DFT results

With r²SCAN+U, we obtain for Ba4NiOs2O12 (space group R-3m) a DOS at the Fermi level of 0.27 per eV per atom.
With DFT (LDA), we obtain for In₂CuAgSe₄ (space group I4̄) a V/N of 25.1 A^3/atom.
With r²SCAN + spin-orbit coupling, we obtain for SnHf₃O₈ (space group P2) a VB spin splitting of 0.00 meV, a conduction-band spin splitting of 6 meV and a conduction-band spin-splitting constant α of 0.13 eV Å.
Calculations on Cs2ZnGe4S10 (space group I-4) with a fit to the RPA's screening (on r²SCAN's bands) yield a screening wavenumber of 1.15 Å⁻¹.
Calculations on In₆Zr₅Mg (space group C2/m) with DFT (r2SCAN) yield a shortest Mg–Zr bond length of 3.06 Å, a shortest Zr–In bond length of 3.08 Å and a shortest In–In distance of 3.11 Å.
Calculations on GdB₁₂ (space group Fm3̄m) with DFT (r2SCAN) yield a bulk modulus B0 of 221 GPa.
Calculations on PbEu (space group P4/mmm) with DFT (r2SCAN) yield an E_form of -0.71 eV per atom.
Calculations on V_Se in Sn₂CdCaSe₄ (space group P2/m) (2m site (0.26, 0, 0.76), most favorable growth conditions for the defect) with r²SCAN+rVV10 with HSE06 band edges yield a formation energy at the VBM for charge state +2 of 0.90 eV, a formation energy at the VBM for charge state +1 of 1.17 eV and a formation energy at the VBM for charge state 0 of 1.44 eV.
Calculations on SrCoSi (space group P4/nmm) with DFT (r2SCAN) yield an electron-phonon interaction constant λel-ph of 0.17, a share of the total EPC constant due to the three lowest-frequency phonon branches of 22 %, a SC transition temperature (Tc) of 0.00 K, a Tc (anisotropic) of 0.00 K, a renormalized Sommerfeld coefficient γ0(1 + λep) of 3.8 mJ/(K² mol of formula units) and a spin-summed Fermi-level DOS of 0.46 per eV per atom.
With r²SCAN+D3(BJ), we obtain for SrBaNa₂P₂ (space group P4̄m2) a conduction-band effective mass of 0.25 m0.
With r²SCAN+rVV10, we obtain for SnIn₂ZnO₆ (space group Ibca) a V/N of 12.2 A^3/atom.
With r²SCAN+rVV10, we obtain for SnCdHgSe₄ (space group I4̄) an energy offset between the first and second valence bands of 0.00 eV.